The (0001) facet of InSnSe [R-3m, #166] was studied in r2SCAN+rVV10, where its surface energy per unit area equals 0.13 J m-2.
the a-Al2O3/Bi3W interface was studied in r2SCAN with HSE06 band edges (remark: a learned potential made the glass; doubtful), where its Schottky barrier Φp equals 4.119 eV.
Within HSE06 hybrid DFT, Cd3BeTe4 [P-43m] is found to have a formation enthalpy of -0.53 eV atom⁻¹.
orthorhombic Ti3Sn was studied in vdW-DF-C09, where its electronic DOS in a window of about ±0.2 eV centered on the Fermi energy equals 0.966 states/eV per atom.
Within r2SCAN meta-GGA, ThMgZn4 [P6/mmm, #191] is found to have a Vzz at the Th nucleus of -3.41 ×10²¹ V/m², a thorium electric field gradient (EFG) asymmetry parameter of 0.00, an absolute value of the nuclear quadrupole coupling constant of thorium of 256 MHz, a frequency of the uppermost Th NQR line of 76.9 MHz, a Vzz at the Mg nucleus of -0.86 ×10²¹ V/m² and a magnesium electric field gradient (EFG) asymmetry parameter of 0.00.
Within HSE06 with spin–orbit coupling, p-type carriers in BaSrCaMgSi2O8 [P3m1, #156] is found to have a thermopower at 600 K for a doping level of 1e+18 cm⁻³ of 836 μV/K, a thermopower at 600 K for a doping level of 1e+19 cm⁻³ of 637 μV/K, a thermopower at 600 K for a doping level of 1e+20 cm⁻³ of 439 μV/K and a thermopower at 600 K for a doping level of 1e+21 cm⁻³ of 241 μV/K.
Within r2SCAN meta-GGA, Sc5HfN5 [C2/m, #12] is found to have an atomic volume of 12.5 Å^3/atom.
Rb2Na3IO6 [C2/m, #12] was studied in r2SCAN meta-GGA, where its energy above the convex hull equals 22 meV per atom, its atomisation energy per atom equals 3.29 eV atom⁻¹, its volumetric mass density equals 4.25 g/cm3 and its spin-orbit-corrected formation energy per atom equals -1.366 eV atom⁻¹.
Within r2SCAN meta-GGA, Hf2Ru3In [P4/mmm] is found to have a reflectivity for light of wavelength 450 nm of 48 %, a reflectivity for light of wavelength 550 nm of 48 %, a reflectivity for light of wavelength 633 nm of 46 % and a reflectivity for light of wavelength 650 nm of 46 %.
Within r2SCAN meta-GGA, Mg3Zn7Al2 [R-3m] is found to have a stiffness matrix element C11 of 118 GPa, a stiffness matrix element C12 of 56.2 GPa, a stiffness matrix element C13 of 48.1 GPa, a stiffness matrix element C33 of 129 GPa, a stiffness matrix element C44 of 24.9 GPa and a stiffness matrix element C14 of 6.4 GPa.
Within r2SCAN meta-GGA, YScNiRh [F-43m, #216] is found to have a density of electronic states at εF of 0.57 per eV per atom.
Pd4Au3Ga [I4/mmm, #139] was studied in r2SCAN meta-GGA, where its formation enthalpy equals -0.29 eV atom⁻¹.
Sc4FeIn [C2/c, #15] was studied in r2SCAN meta-GGA (remark: elastically unstable), where its volumetric mass density equals 4.35 g/cm3.
yttrium orthoaluminate (001) covered by HfPdSn (110) was studied in r2SCAN+rVV10, where its work of separation per unit area equals 1.87 J m-2, its shortest interatomic distance across the interface equals 2.03 angstrom and its interfacial dipole energy equals 0.53 eV.
Within vdW-DF, silver tetrachlorogallate (AgGaCl4) [I-4, #82] (remark: doubtful: it relaxed to a cell whose proportions differ from the given one's by over 8%) is found to have a me* of 0.58 m₀.
Within r2SCAN+rVV10 with HSE06 band edges, the indium monoselenide/tungsten diselenide vdW heterojunction (remark: this method failed a lab check: barrier for holes) is found to have a valence band offset of WSe2 with respect to InSe of 1.190 eV.
Within r2SCAN+rVV10, Ba2Ge2Bi [P4/mbm, #127] is found to have a CIELAB lightness of 77, a CIELAB red-green coordinate a* of -4, a CIELAB b* (+ yellow, − blue) of 6 and a metric chroma C*ab of 7.
S-site F in stibnite (antimony trisulfide) (4c position, (x, y, z) = (0.38, 0.25, 0.56)) was studied in r2SCAN+rVV10 with HSE06 band edges (remark: further charges may be stable), where its FWHM at 300 K of the luminescence from hole capture by a centre of charge -1 equals 0.47 eV.
The (001) surface of NiWO(PO4)2 [Pnma] was studied in r2SCAN+U, where its surface ionisation energy equals 8.48 eV.
SiC6N4H8F6 [Cmmm, #65] was studied in r2SCAN+rVV10 shifted to the HSE06 gap, where its refractive index along the a axis at 589 nm equals 1.45, its refractive index along the b axis at 589 nm equals 1.80 and its c-axis refractive index at 589 nm equals 1.72.
Pd4PtIn5 [P4/mmm] was studied in r2SCAN meta-GGA, where its partial DOS of Pd 4d states at EF per eV and Pd atom equals 0.20, its partial DOS of Pt 5d states at EF per eV and Pt atom equals 0.27, its partial DOS of In 5s states at EF per eV and In atom equals 0.085 and its partial DOS of In 5p states at EF per eV and In atom equals 0.27.
Within r2SCAN+rVV10, PbBiS2F [P4/nmm, #129] is found to have a me* of 0.30 m₀.
CsNa2Bi [Pmmn] was studied in r2SCAN+rVV10, where its hole mass along the a-axis equals 0.32 m₀, its b-axis hole effective mass equals 2.0 m₀ and its hole eff. mass (c direction) equals 26 m₀.
A randomly mixed alloy of Pt0.952Ir0.048S2 [P-3m1, #164] was studied in r2SCAN+rVV10, where its ΔE_mix equals 0.1 meV per atom, its enthalpic interaction parameter equals 0.006 eV per shared site, its net magnetic spin moment μ_spin equals 0.00 μB per atom, its volumetric mass density equals 7.86 g/cm3 and its volume in excess of the Vegard's law prediction equals -1.9 %.